Compound, Symmetry, Method, Unit-cell volume [Å³], Number of formula units Z
Ag2Ga2SSe3, C2, PET-OMat-S (machine-learned potential), 396.6, 2